Formula & Space group & System & Theory & Remark & Result \\
\hline
monoclinic VCl$_3$·6H$_2$O & P2$_1$/c, no. 14 & - & r2SCAN+U+rVV10 & - & effective mass of electrons 40.00 m_0 \\
orthorhombic CaPtSn$_2$ & Cmcm, no. 63 & - & DFT-r2SCAN & - & ε$_2$^inter(0.5 eV) 36; ε$_2$^inter(0.75 eV) 28; ε$_2$^inter(1 eV) 21; ε$_2$^inter(1.25 eV) 16; ε$_2$^inter(1.5 eV) 17; ε$_2$^inter(2 eV) 19 \\
trigonal BaIr$_2$O$_6$ & P-31m, no. 162 & - & DFT-HSE06 & - & theoretical VBM–CBM gap 1.4 eV \\
hexagonal ZrTiB$_4$ & P6/mmm, no. 191 & - & DFT-r2SCAN & - & D(E$_F$) 0.11 per eV per atom \\
orthorhombic Eu$_2$TiO$_5$ & Pnma, no. 62 & - & DFT-r2SCAN & - & O a-axis RMS displacement at 298 K 0.086 Å; r.m.s. amplitude of vibration of oxygen parallel to the b axis at 298 K 0.076 Å; u$_{rms}$,∥c(O, 298 K) 0.092 Å \\
orthorhombic CsHgSbTe$_3$ & Cmc2$_1$, no. 36 & - & r2SCAN+rVV10 & - & electron effective mass along c 0.049 m_0; electron effective mass m$_e$* along the a direction 0.67 m_0 \\
Na2ZnSi2O6 & Fdd2 & electrons & r2SCAN + spin-orbit coupling & - & 900 K Seebeck coefficient when doped to 1e+18 carriers per cubic centimeter -542 uV/K; 900 K Seebeck coefficient when doped to 1e+19 carriers per cubic centimeter -345 uV/K; 900 K Seebeck coefficient when doped to 1e+20 carriers per cubic centimeter -162 uV/K \\
tetragonal Y$_2$CoAgC & P4/mmm, no. 123 & - & DFT-r2SCAN & - & C 2p electron count per atom (filled states) 3.4; C 2p-band center vs. E$_F$ (occupied states) -3.44 eV \\
Fd-3m Ge(100) contacted by Pnnm NiSb$_2$(101) & - & - & r2SCAN+rVV10 with HSE06 band edges & this method failed a lab check: a barrier's change between two metals on one substrate & n-type SBH 0.714 eV; p-type SBH -0.0428 eV \\
amorphous GaSnZnZrO$_x$ (Ga:Sn:Zn:Zr = 32:30:21:17) & - & - & r2SCAN+rVV10 & a learned potential made the glass & density 5.773 g/cc; Young's modulus of elasticity 119.265 GPa; mean number of nearest neighbours around a cation 5.264; mean nearest-neighbour bond distance 2.019 Å; ΔE$_f$ -2.162 eV per atom \\
rhombohedral CaSc$_3$Rh$_4$ & R-3m, no. 166 & - & DFT-r2SCAN & - & average imaginary part of the interband relative permittivity (800–2500 nm) 32 \\
GaP & - & Cl migration by the interstitial mechanism, zinc-blende, charge -1 & DFT-HSE06 & not checked against measurements & migration energy E$_m$ for 3D transport 0.69 eV \\